[r²SCAN] IrCsS2 [No. 194]: unit cell volume = 178.9 Å³, number of formula units Z = 2, volume per atom = 22.36 Å³
[GGA-PBE] SiGe5P8 [No. 6]: volume of the unit cell = 326.5 Å³, number of formula units Z = 1
[SCAN] RuAl2 [I4/mmm]: unit-cell volume = 81.30 Å³, number of atoms in the cell = 6, volume per atom = 13.55 Å³
[r2SCAN+rVV10] Sn16Zn7Cd8AgSb32 [No. 81]: unit cell volume (Z = 1) = 2097 Å³, volume per atom = 32.76 Å³
[r²SCAN] SnHgAg2TeSe3 [No. 1]: conventional cell volume (8 atoms) = 236.8 Å³, volume per atom = 29.60 Å³
[r2SCAN+D3(BJ)] TiZr2HfO8 [No. 121]: unit cell volume = 262.0 Å³, number of atoms in the cell = 24
[SevenNet-0 (machine-learned potential)] NiAs2O6 [No. 162]: unit cell volume = 92.20 Å³, number of formula units Z = 1
[r²SCAN] NbV4Ru [Amm2]: cell volume V = 168.1 Å³, number of formula units Z = 2
[PET-OMat-S (machine-learned potential)] Ag2Cu2Rh3 [No. 63]: volume of the conventional unit cell = 409.3 Å³, number of atoms in the cell = 28, volume per atom = 14.62 Å³
[PET-OMAD-S (machine-learned potential)] BiCdK [No. 129]: cell volume = 196.9 Å³, number of formula units Z = 2
[r2SCAN+rVV10] NaOH·3H2O [No. 7]: cell volume = 178.3 Å³, number of formula units Z = 2
[r²SCAN] Co2KGe2 [No. 139]: unit cell volume (10 atoms) = 193.6 Å³, volume per atom = 19.36 Å³
[PBE+D3(BJ)] CuSnO2 [No. 99]: conventional cell volume = 60.20 Å³, number of formula units Z = 1
[MACE-MPA-0 (machine-learned potential)] Pb3Mg2Se5 [R-3m]: unit cell volume (hexagonal axes, 30 atoms) = 788.9 Å³
[PET-OMat-S (machine-learned potential)] zinc pyroarsenate (Zn2As2O7) [No. 12]: unit-cell volume (22 atoms) = 274.8 Å³, volume per atom = 12.49 Å³
[r²SCAN] Al3CuNiRu [No. 38]: cell volume = 156.4 Å³, number of formula units Z = 2
[LAK] strontium hafnium selenide (SrHfSe3) [No. 221]: volume of the unit cell (Z = 1) = 143.4 Å³
[LDA] Al2Ir [No. 189]: unit cell volume (Z = 3) = 127.2 Å³
[GGA-PBEsol] PtIrSi2 [No. 31]: unit cell volume = 115.6 Å³, number of formula units Z = 2
[PET-OMat-S (machine-learned potential)] NiPtFeMn [No. 47]: volume of the unit cell = 47.65 Å³, number of formula units Z = 1
[r²SCAN] RuWTi2 [No. 123]: volume of the conventional unit cell (Z = 1) = 60.52 Å³
[r²SCAN] Rh3CsO6 [No. 12]: cell volume = 546.8 Å³, number of atoms in the cell = 40
[rVV10] C2N2O6S2 [C2/c]: volume of the unit cell = 621.3 Å³, number of atoms in the cell = 48
[HSE03] magnesium hexafluorosilicate (MgSiF6) [No. 148]: cell volume (hexagonal axes) = 285.6 Å³, number of atoms in the cell = 24